Cu2CoO4 (Fd-3m) by r²SCAN+U => energy above the convex hull 81 meV atom⁻¹, DOS at the Fermi level 0.03 per eV per atom, unenhanced Sommerfeld coefficient γ 0.42 mJ/(mol K²), ρ 5.90 g/cc
Ru2Al3 (I4/mmm) by PBEsol+DMFT => Sommerfeld parameter γ 3.010 mJ/(mol K²)
CaCu2O4 (I41/a) by r²SCAN, harmonic => band-edge frequency ratio f_upper/f_lower of the first phononic bandgap calculated with r2SCAN (1 if no gap exists) 1.13, r2SCAN zero-point vibrational energy 69.7 meV atom⁻¹, vib. entropy (298 K, r2SCAN) 122.5 J/(mol K)
FeRhIrZn (F-43m) by r²SCAN => energy above the convex hull 0.0 meV atom⁻¹, cohesive energy E_c 5.00 eV atom⁻¹, DOS at the Fermi level 0.32 per eV per atom, unenhanced Sommerfeld coefficient γ 3.00 mJ/(mol K²), ρ 12.95 g/cc, spin-orbit-corrected formation energy per atom -0.316 eV atom⁻¹
Ca2Fe2N3 (C2/m), -2.4% uniaxial strain along [010], other dimensions held by PBEsol+DMFT => Sommerfeld parameter γ 21.574 mJ/(mol K²)
Ga4As3P (P-43m) by r²SCAN => heat capacity C_v at 50 K 48.0 J/(mol K), heat capacity C_v at 100 K 108.8 J/(mol K), heat capacity C_v at 200 K 165.6 J/(mol K), heat capacity C_v at 298 K 182.4 J/(mol K), heat capacity C_v at 600 K 195.2 J/(mol K), heat capacity C_v at 1000 K 197.6 J/(mol K)
HfRhIn5 (P4/mmm) by PBEsol+DMFT => Sommerfeld parameter γ 6.692 mJ/(mol K²)
Ca2RuIrGe2 (Ibam) by r²SCAN => energy above the convex hull 9 meV atom⁻¹, cohesive energy E_c 4.90 eV atom⁻¹, DOS at the Fermi level 0.54 per eV per atom, unenhanced Sommerfeld coefficient γ 7.68 mJ/(mol K²), ρ 7.03 g/cc, spin-orbit-corrected formation energy per atom -0.666 eV atom⁻¹
amorphous Hf74Mg19Al7 oxide by r²SCAN+rVV10 (remark: a learned potential made the glass) => vibrational entropy at 300 K 2.33 k_B per atom, energy of zero-point motion 69.4 meV atom⁻¹
LaNiPd (P-6m2) by r²SCAN => energy above the convex hull 99 meV atom⁻¹, cohesive energy E_c 4.74 eV atom⁻¹, DOS at the Fermi level 0.96 per eV per atom, unenhanced Sommerfeld coefficient γ 6.81 mJ/(mol K²), ρ 8.01 g/cc
Ge2Sb2Se5 (P-3m1) by r²SCAN+rVV10 => energy above the convex hull 65 meV atom⁻¹, cohesive energy E_c 3.23 eV atom⁻¹, DOS at the Fermi level 0.09 per eV per atom, unenhanced Sommerfeld coefficient γ 1.89 mJ/(mol K²), ρ 5.69 g/cc, spin-orbit-corrected formation energy per atom -0.199 eV atom⁻¹
Rh3Ge2 (P-3m1) by r²SCAN => energy above the convex hull 0.0 meV atom⁻¹, cohesive energy E_c 5.33 eV atom⁻¹, DOS at the Fermi level 0.27 per eV per atom, unenhanced Sommerfeld coefficient γ 3.20 mJ/(mol K²), ρ 10.06 g/cc
Rh3In2Sn2 (R-3m) by r²SCAN => energy above the convex hull 13 meV atom⁻¹, cohesive energy E_c 4.42 eV atom⁻¹, DOS at the Fermi level 0.25 per eV per atom, unenhanced Sommerfeld coefficient γ 4.13 mJ/(mol K²), ρ 9.99 g/cc, spin-orbit-corrected formation energy per atom -0.471 eV atom⁻¹
Fe7Co (Cmmm) by r²SCAN => energy above the convex hull 2 meV atom⁻¹, cohesive energy E_c 4.74 eV atom⁻¹, DOS at the Fermi level 0.61 per eV per atom, unenhanced Sommerfeld coefficient γ 11.60 mJ/(mol K²), ρ 8.05 g/cc
TbPdAl (P-62m) by r²SCAN => energy above the convex hull 11 meV atom⁻¹, DOS at the Fermi level 0.63 per eV per atom, unenhanced Sommerfeld coefficient γ 4.47 mJ/(mol K²), ρ 8.16 g/cc
amorphous Ge7Se62Te31 by r²SCAN+rVV10 (remark: a learned potential made the glass) => vibrational entropy at 300 K 5.53 k_B per atom, energy of zero-point motion 22.3 meV atom⁻¹
BaRuAuP (P4/nmm) by r²SCAN => energy above the convex hull 83 meV atom⁻¹, cohesive energy E_c 4.69 eV atom⁻¹, DOS at the Fermi level 0.36 per eV per atom, unenhanced Sommerfeld coefficient γ 3.36 mJ/(mol K²), ρ 8.45 g/cc, spin-orbit-corrected formation energy per atom -0.895 eV atom⁻¹
La2Pt3Ge (Pmm2) by r²SCAN => energy above the convex hull 29 meV atom⁻¹, cohesive energy E_c 5.95 eV atom⁻¹, DOS at the Fermi level 0.49 per eV per atom, unenhanced Sommerfeld coefficient γ 6.96 mJ/(mol K²), ρ 11.43 g/cc, spin-orbit-corrected formation energy per atom -1.127 eV atom⁻¹
Ba3Pd4Sb4 (C2/m) by r²SCAN+rVV10 => energy above the convex hull 0.0 meV atom⁻¹, cohesive energy E_c 4.20 eV atom⁻¹, DOS at the Fermi level 0.45 per eV per atom, unenhanced Sommerfeld coefficient γ 11.6 mJ/(mol K²), ρ 7.38 g/cc, spin-orbit-corrected formation energy per atom -0.954 eV atom⁻¹
CuAgAu (C2/m) by r²SCAN => energy above the convex hull 30 meV atom⁻¹, cohesive energy E_c 3.42 eV atom⁻¹, DOS at the Fermi level 0.25 per eV per atom, unenhanced Sommerfeld coefficient γ 1.77 mJ/(mol K²), ρ 13.21 g/cc, spin-orbit-corrected formation energy per atom -0.034 eV atom⁻¹
Nb2SnB (P63/mmc) by r²SCAN => energy above the convex hull 29 meV atom⁻¹, cohesive energy E_c 6.06 eV atom⁻¹, DOS at the Fermi level 0.50 per eV per atom, unenhanced Sommerfeld coefficient γ 4.76 mJ/(mol K²), ρ 7.97 g/cc, spin-orbit-corrected formation energy per atom -0.482 eV atom⁻¹
Zr3ON (R-3) by r²SCAN => phonon entropy S_ph(50 K) 4.5 J/(mol K), phonon entropy S_ph(100 K) 25.0 J/(mol K), phonon entropy S_ph(200 K) 72.0 J/(mol K), phonon entropy S_ph(298 K) 110.5 J/(mol K), phonon entropy S_ph(600 K) 189.5 J/(mol K), phonon entropy S_ph(1000 K) 251.5 J/(mol K)
BaZnGa (C2/m) by r²SCAN => energy above the convex hull 31 meV atom⁻¹, cohesive energy E_c 2.50 eV atom⁻¹, DOS at the Fermi level 0.53 per eV per atom, unenhanced Sommerfeld coefficient γ 3.75 mJ/(mol K²), ρ 5.55 g/cc
AuRhO2 (R-3m) by r²SCAN => S(298.15 K) 85.96 J/(mol K)
Ta5Ru6Pd (Immm) by r²SCAN => energy above the convex hull 30 meV atom⁻¹, cohesive energy E_c 7.20 eV atom⁻¹, DOS at the Fermi level 0.48 per eV per atom, unenhanced Sommerfeld coefficient γ 13.7 mJ/(mol K²), ρ 14.43 g/cc, spin-orbit-corrected formation energy per atom -0.401 eV atom⁻¹
Mg4PdIn2 (Cmmm) by r²SCAN => energy above the convex hull 77 meV atom⁻¹, cohesive energy E_c 2.50 eV atom⁻¹, DOS at the Fermi level 0.28 per eV per atom, unenhanced Sommerfeld coefficient γ 4.62 mJ/(mol K²), ρ 4.83 g/cc
amorphous SiBC:H (12 at.% Si, 10 at.% B, 46 at.% C and 32 at.% H, 2.359 g/cm3) by r²SCAN+rVV10 (remark: a learned potential made the glass) => vibrational entropy at 300 K 0.722 k_B per atom, energy of zero-point motion 190 meV atom⁻¹
V2NiRu (P4/mmm) by r²SCAN => energy above the convex hull 107 meV atom⁻¹, cohesive energy E_c 5.29 eV atom⁻¹, DOS at the Fermi level 0.91 per eV per atom, unenhanced Sommerfeld coefficient γ 8.56 mJ/(mol K²), ρ 8.63 g/cc
amorphous Si22.8Al4.8Ti4.2B2.8O65.4 by r²SCAN+rVV10 (remark: a learned potential made the glass) => vibrational entropy at 300 K 1.73 k_B per atom, energy of zero-point motion 101 meV atom⁻¹
ZrHfNbN3 (P3m1) by PBEsol+DMFT => Sommerfeld parameter γ 5.028 mJ/(mol K²)
TaNiPt2 (I4/mmm) by r²SCAN => energy above the convex hull 12 meV atom⁻¹, cohesive energy E_c 6.68 eV atom⁻¹, DOS at the Fermi level 0.39 per eV per atom, unenhanced Sommerfeld coefficient γ 3.72 mJ/(mol K²), ρ 18.06 g/cc, spin-orbit-corrected formation energy per atom -0.683 eV atom⁻¹
YAgGa5 (P4/mmm) by r²SCAN => energy above the convex hull 102 meV atom⁻¹, cohesive energy E_c 3.27 eV atom⁻¹, DOS at the Fermi level 0.37 per eV per atom, unenhanced Sommerfeld coefficient γ 6.09 mJ/(mol K²), ρ 6.68 g/cc